Calculated properties

## Na$_{4}$HgP$_{2}$ (R$\bar{3}$m, #166), temp. 300 K
r2SCAN+rVV10 results
upper cut-off frequency enclosing 50% of the integrated spectral thermal conductivity κ(ω): 38 1/cm
upper cut-off frequency enclosing 90% of the integrated spectral thermal conductivity κ(ω): 154 1/cm

## Ba$_{3}$MoO$_{6}$ (R$\bar{3}$, #148), temp. 300 K
DFT (r2SCAN) results
upper cut-off frequency enclosing 50% of the integrated spectral thermal conductivity κ(ω): 36 1/cm
upper cut-off frequency enclosing 90% of the integrated spectral thermal conductivity κ(ω): 88 1/cm

## Zn2SiSe4 (I-42m), at 300 K
DFT (r2SCAN) results
upper cut-off frequency enclosing 50% of the integrated spectral thermal conductivity κ(ω): 40 1/cm
upper cut-off frequency enclosing 90% of the integrated spectral thermal conductivity κ(ω): 71 1/cm

## Ca$_{3}$TeS$_{2}$ (P$\bar{3}$m1, #164), temp. 600 K
r2SCAN+rVV10 results
upper cut-off frequency enclosing 50% of the integrated spectral thermal conductivity κ(ω): 70 1/cm
upper cut-off frequency enclosing 90% of the integrated spectral thermal conductivity κ(ω): 173 1/cm

## Sr$_{3}$EuRhO$_{6}$ (R$\bar{3}$c, #167), temp. 600 K
DFT (r2SCAN) results
upper cut-off frequency enclosing 50% of the integrated spectral thermal conductivity κ(ω): 64 1/cm
upper cut-off frequency enclosing 90% of the integrated spectral thermal conductivity κ(ω): 180 1/cm

## Zn$_{3}$ScGaO$_{6}$ (R3m, #160), temp. 600 K
DFT (r2SCAN) results
upper cut-off frequency enclosing 50% of the integrated spectral thermal conductivity κ(ω): 78 1/cm
upper cut-off frequency enclosing 90% of the integrated spectral thermal conductivity κ(ω): 207 1/cm

## Sm$_{3}$BeCrS$_{7}$ (P6$_{3}$, #173), temp. 300 K
DFT (r2SCAN) results
upper cut-off frequency enclosing 50% of the integrated spectral thermal conductivity κ(ω): 38 1/cm
upper cut-off frequency enclosing 90% of the integrated spectral thermal conductivity κ(ω): 151 1/cm

## NbRhSn (F-43m), at 600 K
DFT (r2SCAN) results
upper cut-off frequency enclosing 50% of the integrated spectral thermal conductivity κ(ω): 73 1/cm
upper cut-off frequency enclosing 90% of the integrated spectral thermal conductivity κ(ω): 166 1/cm

## Eu2BrClF2 (P4mm), at 600 K
DFT (r2SCAN) results
upper cut-off frequency enclosing 50% of the integrated spectral thermal conductivity κ(ω): 45 1/cm
upper cut-off frequency enclosing 90% of the integrated spectral thermal conductivity κ(ω): 215 1/cm

## Ba$_{2}$Ag$_{2}$SbP (P$\bar{6}$m2, #187), temp. 300 K
r2SCAN+rVV10 results
remark: These force constants put the top of the spectrum at 240 cm⁻¹, where frozen waves give 228, so the fit is doubtful
upper cut-off frequency enclosing 50% of the integrated spectral thermal conductivity κ(ω): 46 1/cm
upper cut-off frequency enclosing 90% of the integrated spectral thermal conductivity κ(ω): 94 1/cm

## BaSiO$_{3}$ (C2/c, #15), temp. 300 K
DFT (r2SCAN) results
upper cut-off frequency enclosing 50% of the integrated spectral thermal conductivity κ(ω): 42 1/cm
upper cut-off frequency enclosing 90% of the integrated spectral thermal conductivity κ(ω): 94 1/cm

## TeO3 (Pnna), at 300 K
DFT (r2SCAN) results
upper cut-off frequency enclosing 50% of the integrated spectral thermal conductivity κ(ω): 57 1/cm
upper cut-off frequency enclosing 90% of the integrated spectral thermal conductivity κ(ω): 140 1/cm

## FeAl(BO$_{3}$)$_{2}$ (R$\bar{3}$, #148), temp. 300 K
r2SCAN+U results
upper cut-off frequency enclosing 50% of the integrated spectral thermal conductivity κ(ω): 135 1/cm
upper cut-off frequency enclosing 90% of the integrated spectral thermal conductivity κ(ω): 336 1/cm

## InCl$_{3}$ (C2/m, #12), temp. 600 K
r2SCAN+rVV10 results
upper cut-off frequency enclosing 50% of the integrated spectral thermal conductivity κ(ω): 36 1/cm
upper cut-off frequency enclosing 90% of the integrated spectral thermal conductivity κ(ω): 109 1/cm

## Ho$_{2}$NiB$_{4}$O$_{10}$ (P2$_{1}$/c, #14), temp. 600 K
r2SCAN+U results
upper cut-off frequency enclosing 50% of the integrated spectral thermal conductivity κ(ω): 66 1/cm
upper cut-off frequency enclosing 90% of the integrated spectral thermal conductivity κ(ω): 509 1/cm

## ZnFeGaO$_{4}$ (Imma, #74), temp. 600 K
r2SCAN+U results
upper cut-off frequency enclosing 50% of the integrated spectral thermal conductivity κ(ω): 67 1/cm
upper cut-off frequency enclosing 90% of the integrated spectral thermal conductivity κ(ω): 183 1/cm

## AgAu$_{2}$O$_{4}$ (I4$_{1}$/a, #88), temp. 300 K
DFT (r2SCAN) results
upper cut-off frequency enclosing 50% of the integrated spectral thermal conductivity κ(ω): 51 1/cm
upper cut-off frequency enclosing 90% of the integrated spectral thermal conductivity κ(ω): 129 1/cm

## MoCl$_{3}$ (P$\bar{3}$1c, #163), temp. 300 K
r2SCAN+U+rVV10 results
upper cut-off frequency enclosing 50% of the integrated spectral thermal conductivity κ(ω): 48 1/cm
upper cut-off frequency enclosing 90% of the integrated spectral thermal conductivity κ(ω): 104 1/cm

## LiBaPO$_{4}$ (P31c, #159), temp. 300 K
DFT (r2SCAN) results
upper cut-off frequency enclosing 50% of the integrated spectral thermal conductivity κ(ω): 61 1/cm
upper cut-off frequency enclosing 90% of the integrated spectral thermal conductivity κ(ω): 236 1/cm

## Sr2LaRuO6 (P21/c, No. 14), 300 K
DFT (r2SCAN) results
upper cut-off frequency enclosing 50% of the integrated spectral thermal conductivity κ(ω): 51 1/cm
upper cut-off frequency enclosing 90% of the integrated spectral thermal conductivity κ(ω): 156 1/cm

## MgGeAs$_{2}$ (I$\bar{4}$2d, #122), temp. 300 K
DFT (r2SCAN) results
upper cut-off frequency enclosing 50% of the integrated spectral thermal conductivity κ(ω): 47 1/cm
upper cut-off frequency enclosing 90% of the integrated spectral thermal conductivity κ(ω): 104 1/cm

## alpha-PbO2-type MnF$_{2}$, temp. 300 K
r2SCAN+U results
upper cut-off frequency enclosing 50% of the integrated spectral thermal conductivity κ(ω): 66 1/cm
upper cut-off frequency enclosing 90% of the integrated spectral thermal conductivity κ(ω): 217 1/cm

## double perovskite RuNiY2O6, 600 K
r2SCAN+U results
upper cut-off frequency enclosing 50% of the integrated spectral thermal conductivity κ(ω): 66 1/cm
upper cut-off frequency enclosing 90% of the integrated spectral thermal conductivity κ(ω): 236 1/cm

## Sc2Te3 (C2/m), at 300 K
r2SCAN+rVV10 results
upper cut-off frequency enclosing 50% of the integrated spectral thermal conductivity κ(ω): 38 1/cm
upper cut-off frequency enclosing 90% of the integrated spectral thermal conductivity κ(ω): 102 1/cm

## Pr4NS3Cl3 (P63mc), at 300 K
DFT (r2SCAN) results
upper cut-off frequency enclosing 50% of the integrated spectral thermal conductivity κ(ω): 49 1/cm
upper cut-off frequency enclosing 90% of the integrated spectral thermal conductivity κ(ω): 243 1/cm

## BaSr$_{3}$Te$_{4}$ (Pm$\bar{3}$m, #221), temp. 300 K
r2SCAN+rVV10 results
upper cut-off frequency enclosing 50% of the integrated spectral thermal conductivity κ(ω): 51 1/cm
upper cut-off frequency enclosing 90% of the integrated spectral thermal conductivity κ(ω): 84 1/cm

## Ba$_{3}$SrCa$_{2}$W$_{2}$O$_{12}$ (P1, #1), temp. 300 K
DFT (r2SCAN) results
upper cut-off frequency enclosing 50% of the integrated spectral thermal conductivity κ(ω): 59 1/cm
upper cut-off frequency enclosing 90% of the integrated spectral thermal conductivity κ(ω): 359 1/cm

## MgHgS$_{2}$ (P3m1, #156), temp. 300 K
DFT (r2SCAN) results
upper cut-off frequency enclosing 50% of the integrated spectral thermal conductivity κ(ω): 98 1/cm
upper cut-off frequency enclosing 90% of the integrated spectral thermal conductivity κ(ω): 149 1/cm

## Ca$_{2}$HfO$_{4}$ (Pbam, #55), temp. 600 K
DFT (r2SCAN) results
upper cut-off frequency enclosing 50% of the integrated spectral thermal conductivity κ(ω): 79 1/cm
upper cut-off frequency enclosing 90% of the integrated spectral thermal conductivity κ(ω): 269 1/cm

## Ca5CoO6 (C2/m), at 300 K
r2SCAN+U results
upper cut-off frequency enclosing 50% of the integrated spectral thermal conductivity κ(ω): 67 1/cm
upper cut-off frequency enclosing 90% of the integrated spectral thermal conductivity κ(ω): 325 1/cm

## SrMn$_{2}$P$_{2}$ (I4/mmm, #139), temp. 300 K
DFT (r2SCAN) results
upper cut-off frequency enclosing 50% of the integrated spectral thermal conductivity κ(ω): 69 1/cm
upper cut-off frequency enclosing 90% of the integrated spectral thermal conductivity κ(ω): 159 1/cm

## PtSnS4 (P2/m), at 600 K
r2SCAN+rVV10 results
upper cut-off frequency enclosing 50% of the integrated spectral thermal conductivity κ(ω): 71 1/cm
upper cut-off frequency enclosing 90% of the integrated spectral thermal conductivity κ(ω): 127 1/cm